Calculated properties

We ran r²SCAN on tetragonal WNi5Al4 (space group P4/mmm) and found that its unit cell volume is 119.6 Å³ and its number of formula units Z is 1. When Cs2TeO4 (space group Pnma) is calculated with PBE0, the unit cell volume (28 atoms) is 696.6 Å³. We ran PBE on tetragonal lanthanum lutetium oxide (space group I4/mcm) and found that its unit cell volume is 297.6 Å³ and its number of atoms in the cell is 20. When tetragonal SrZn2Bi2 (space group I4/mmm) is calculated with r²SCAN, the unit cell volume (10 atoms) is 273.8 Å³. When tetragonal Pt2PdAl (space group P4/mbm) is calculated with r²SCAN, the unit cell volume (Z = 2) is 118.4 Å³. We ran r²SCAN on perovskite holmium orthochromite and found that its unit cell volume is 215.4 Å³ and its number of atoms in the cell is 20. When monoclinic ordered Sn0.25Ge0.75O2 (space group C2/m) is calculated with MACE-MPA-0 (machine-learned potential), the unit cell volume (24 atoms) is 249.7 Å³. We ran PBEsol on hexagonal AuPb (space group P63/mmc) and found that its unit cell volume is 99.21 Å³, its number of formula units Z is 2 and its volume per atom is 24.80 Å³. When orthorhombic mercury gallium sulfide (space group Aem2) is calculated with SevenNet-l3i5 (machine-learned potential), the unit cell volume is 663.2 Å³ and the number of formula units Z is 4. We ran PBEsol on monoclinic Cu3AgZn2Si2Te8 (space group C2) and found that its unit cell volume (32 atoms) is 856.8 Å³. We ran r²SCAN on ThMo2O8 (space group I4/m) and found that its unit cell volume is 420.6 Å³, its number of formula units Z is 2 and its volume per atom is 19.12 Å³. We ran r²SCAN on monoclinic YAsS (space group P21/m) and found that its unit cell volume (Z = 2) is 125.2 Å³. We ran HSE06 on tetragonal Nb3TaMo4 (space group P4/mmm) and found that its unit cell volume is 131.6 Å³ and its number of formula units Z is 1. We ran LDA on Zr4NbN5 (space group R-3m) and found that its unit cell volume (hexagonal axes, 30 atoms) is 341.5 Å³ and its volume per atom is 11.38 Å³. We ran r²SCAN on HfTi3Ge2 (space group Fmm2) and found that its unit cell volume is 407.0 Å³ and its number of formula units Z is 4. We ran r2SCAN+U on triclinic CuTi16V7O40 (space group P-1) and found that its unit cell volume is 683.5 Å³ and its number of atoms in the cell is 64. We ran r²SCAN on monoclinic La3AgO6 (space group P2/m) and found that its unit cell volume is 154.5 Å³, its number of atoms in the cell is 10 and its volume per atom is 15.45 Å³. When tetragonal CsAgCl2 (space group I-42d) is calculated with r²SCAN, the unit cell volume (Z = 4) is 503.4 Å³. We ran PBEsol on monoclinic Cr4AlInB4 (space group C2/m) and found that its unit cell volume is 197.7 Å³, its number of formula units Z is 2 and its volume per atom is 9.887 Å³. We ran optB88-vdW on cubic niobium mononitride (space group Fm-3m) and found that its unit cell volume is 87.77 Å³ and its number of atoms in the cell is 8. We ran MACE-MPA-0 (machine-learned potential) on trigonal VTi2SiC4 (space group P3m1) and found that its unit cell volume (Z = 1) is 96.75 Å³. We ran RPBE on Co (space group Im-3m) and found that its unit cell volume is 22.97 Å³ and its number of atoms in the cell is 2. When LaMnCuP2 (space group F222) is calculated with MACE-MPA-0 (machine-learned potential), the unit cell volume (60 atoms) is 1000 Å³. When hexagonal potassium graphitide (space group P6/mmm) is calculated with PBEsol, the unit cell volume (9 atoms) is 111.7 Å³.